Computed values

We ran HSE06 on Co5Al in No. 38 (remark: doubtful: it relaxed to a cell whose proportions differ from the given one's by over 8%) and found that its volume of the conventional unit cell (12 atoms) is 147.9 Å³.
When V2SeS3N6Cl4 in No. 1 is calculated with rev-vdW-DF2, the unit cell volume (16 atoms) is 295.1 Å³.
We ran r2SCAN+U on Sr2CrMoO6 in No. 14 and found that its unit cell volume (20 atoms) is 241.2 Å³ and its volume per atom is 12.06 Å³.
When CaB4 in No. 127 is calculated with r2SCAN, the cell volume V is 208.8 Å³ and the number of formula units Z is 4.
When TaIr2Co in No. 40 is calculated with HSEsol+SOC, the cell volume (16 atoms) is 216.3 Å³.
When Li7B18Cl in Amm2 is calculated with r2SCAN, the unit-cell volume is 490.9 Å³ and the number of atoms in the cell is 52.
When Ba5In4Te4S7 in No. 44 is calculated with AM05, the volume of the unit cell is 1258 Å³, the number of atoms in the cell is 40 and the volume per atom is 31.44 Å³.
We ran LDA on Tm2CdS4 in No. 227 and found that its unit-cell volume is 1303 Å³, its number of atoms in the cell is 56 and its volume per atom is 23.28 Å³.
When MgHg3S2Se2 in Fmm2 is calculated with HSE06, the unit cell volume is 859.6 Å³ and the number of formula units Z is 4.
We ran HSE06+D3 on (CH3NH3)2ZnCl4 in No. 64 and found that its unit cell volume is 962.6 Å³, its number of formula units Z is 4 and its volume per atom is 11.46 Å³.
We ran PET-OMat-S (machine-learned potential) on ZrSiS in No. 129 and found that its conventional cell volume is 102.8 Å³ and its number of formula units Z is 2.
When Ba5(BO3)3F in Pnma is calculated with rev-vdW-DF2, the volume of the conventional unit cell (Z = 4) is 1156 Å³.